At the r2SCAN + spin-orbit coupling level, ZrCrAs2 (P-3m1) shows a MAE density of 0.28 MJ/m³ and a MAE of 0.13 meV per magnetic atom.
At the r2SCAN+rVV10 level, monoclinic Rb5US6 (#12) shows a magnetic moment of 0.08 μB per atom.
At the r2SCAN+U level, SrInMoF6 (P-31c) shows an In quadrupolar coupling magnitude of 23.8 MHz, a maximum indium nuclear quadrupole resonance (NQR) frequency of 3.97 MHz, an electric field gradient Vzz at Mo of 2.39 ×10²¹ V/m², an EFG asymmetry parameter η at the Mo site of 0.00, a Mo quadrupolar coupling magnitude of 1.27 MHz and a maximum molybdenum nuclear quadrupole resonance (NQR) frequency of 0.381 MHz.
At the r²SCAN level, a-ZrO2-TiO2-La2O3 (molar ratio 54.1:37.8:8.1) (remark: a learned potential made the glass) shows a static dielectric constant ε0 of 25.8.
At the r2SCAN+rVV10 shifted to the HSE06 gap level, Ba2InSbS5 (Cmc21) shows a computed absorption onset relative to the band gap of 0.56 eV, a direct absorption onset at α = 10 μm⁻¹ of 3.06 eV, an α_direct at λ = 589 nm of 0.00 per μm and an ideal PCE at 0.5 μm absorber thickness (direct transitions only) of 9.2 %.
At the r²SCAN level, Dy2O2Te (I4/mmm) shows an electron occupation of the 5d subshell per dysprosium atom of 1.4, a DOS-weighted average of E − E_VBM over occupied Dy 5d states of -4.17 eV, an electron occupation of the 2p subshell per oxygen atom of 4.9, a DOS-weighted average of E − E_VBM over occupied O 2p states of -4.15 eV, an electron occupation of the 5s subshell per tellurium atom of 1.7 and a DOS-weighted average of E − E_VBM over occupied Te 5s states of -10.60 eV.
According to r²SCAN, orthorhombic La3Au4Zn4 (#71) has a N(EF) including spin-orbit coupling of 0.57 per eV per atom.
According to r2SCAN+rVV10, CsRbZn2Sb2 (P-3m1) has a Rb quadrupolar coupling magnitude of 9.67 MHz, a maximum rubidium nuclear quadrupole resonance (NQR) frequency of 4.84 MHz, an electric field gradient Vzz at Zn of 11.3 ×10²¹ V/m², an EFG asymmetry parameter η at the Zn site of 0.00, a Zn quadrupolar coupling magnitude of 33.3 MHz and a maximum zinc nuclear quadrupole resonance (NQR) frequency of 9.98 MHz.
At the r²SCAN level, chalcopyrite copper gallium sulfide (-3% strain along [110], no Poisson relaxation) shows a computed minimum vertical band gap of 1.414 eV. In experiments on unstrained CuGaS2 (I-42d), the band gap is 2.53 eV.
According to r²SCAN, ThTl3 (Pm-3m) has a N(EF) including spin-orbit coupling of 0.71 per eV per atom.
According to r²SCAN, monoclinic Dy2Cr2C3 (#12) (remark: 4f moments left out) has a volume scaling exponent of the magnetic moment of 4.77 and a bulk modulus −V(∂P/∂V) of 157 GPa.
According to r²SCAN, orthorhombic YRhAl (#62) has an Y 4d PDOS at EF (states/eV/Y atom) of 0.64, a Rh 4d PDOS at EF (states/eV/Rh atom) of 0.35 and an Al 3p PDOS at EF (states/eV/Al atom) of 0.48.
According to r2SCAN+D3(BJ), monoclinic diindium pentatelluride (In2Te5) (#12) has a minimum distance from Te to its nearest neighbors of 2.741 Å and a longest Te bond length in the first coordination shell of 3.043 Å.
At the r²SCAN level, Co61Fe23P16 amorphous alloy (remark: a learned potential made the glass) shows a mass per unit volume of 7.959 g/cc, a mean coordination number (MCN) of 12.305, an average distance between bonded atoms of 2.517 Å and an E_form of -0.084 eV atom⁻¹.
According to r²SCAN, the (112) tetragonal Nb4CoSi surface (#124) (spin polarisation off) has a work function Φ of 4.14 eV.
At the r²SCAN level, Sc3As2P (P-3m1) shows an optical reflectivity R at 450 nm of 40 %, an optical reflectivity R at 550 nm of 43 %, an optical reflectivity R at 633 nm of 41 % and an optical reflectivity R at 650 nm of 42 %.
According to PBEsol+DMFT, the (11-20) surface of NaMgCuF6 (P312) (10.3 Å film) has a largest lasting magnetic moment of any d shell in the paramagnetic regime of 1.799 μ_B and a largest equal-time local magnetic moment of any d shell of 1.846 μ_B.
According to vdW-DF3-opt1, Hf5Pd (P4/mmm) has a mean density of states in a window of roughly ±0.2 eV centred on EF of 1.000 states/eV per atom.
At the r²SCAN level, monoclinic Cr3Se4 shows a cell volume per atom of 20.0 Å³/atom.
According to r²SCAN, rhombohedral ZrTiCN (#160) has an average Bader volume of Zr of 10.9 Å3, an average Bader volume of Ti of 8.2 Å3, an average Bader volume of C of 13.3 Å3 and an average Bader volume of N of 12.4 Å3.
At the r²SCAN level, triclinic CaSi2B2O8 (#2) (at 300 kelvin) shows a cubic anharmonicity of the forces at classical thermal amplitudes as a percentage of the harmonic term of 10, a four-phonon scattering as a percentage of all scattering of heat-carrying phonons of 7 and a percentage of lattice thermal conductivity from wave-like tunnelling of 22.
According to HSE06 + spin-orbit coupling, hole transport in rhombohedral SrPdF6 (#148) (remark: The holes are so heavy that they may hop rather than move in bands, which the calculation assumes) has a thermoelectric power at 900 K and a carrier density of 1e+18 cm⁻³ of 880 μV K⁻¹, a thermoelectric power at 900 K and a carrier density of 1e+19 cm⁻³ of 682 μV K⁻¹, a thermoelectric power at 900 K and a carrier density of 1e+20 cm⁻³ of 483 μV K⁻¹ and a thermoelectric power at 900 K and a carrier density of 1e+21 cm⁻³ of 284 μV K⁻¹.
According to PBEsol, tetragonal Ta3Pb (#123) has a cell volume per atom of 18.9 Å³/atom.
At the r²SCAN level, orthorhombic Ca3Ni4Si4 (#71) shows a magnetic moment of 0.00 μB per atom.
According to MACE-MPA-0 (machine-learned potential), VHf2MoC4 (Pmmm) (remark: without LO-TO splitting) has a highest-frequency Γ mode without LO–TO splitting of 724 cm-1.
At the r²SCAN level, orthorhombic BaCa2ZnS4 (#63) shows a CBM effective mass of 0.46 m_e.
According to r2SCAN+rVV10, Ba2CaAl2As4 (C2/m) has an average Bader volume of Ba of 28.4 Å3, an average Bader volume of Ca of 13.8 Å3, an average Bader volume of Al of 7.9 Å3 and an average Bader volume of As of 38.5 Å3.
According to r2SCAN+rVV10 shifted to the HSE06 gap, K2TlCdCl5 (Immm) has a direct absorption onset at α = 1 μm⁻¹ of 5.20 eV, a computed absorption onset relative to the band gap of 0.02 eV, a direct absorption onset at α = 10 μm⁻¹ of 6.01 eV, an α_direct at λ = 589 nm of 0.00 per μm and an ideal PCE at 0.5 μm absorber thickness (direct transitions only) of 0.0 %.
At the DD-r2SCANH level, orthorhombic Pb4SeS2Te (#47) shows a computed minimum vertical band gap of 0.559 eV.
At the TASK level, CdCN2 (R-3m) (+1.5% biaxial strain in the (11-20) plane) shows a computed band-gap energy of 3.28 eV.
According to r2SCAN+D3(BJ), O on the S site (OS) (site 2 of 3) in triclinic Cu2ZnSnS3Se (#1) (1/12 substitution) has a computed occupied-unoccupied gap of 0.187 eV.
At the r2SCAN+U shifted to the HSE06 gap level, Rb2LiCoO4 (Fddd) shows a long-wavelength index of refraction of 1.90, an ε_inf of 3.61, a n(589 nm) of 2.08, a birefringence in the long-wavelength limit of 0.266, a Δn(589 nm) of 0.412 and a direct absorption onset at α = 1 μm⁻¹ of 2.38 eV.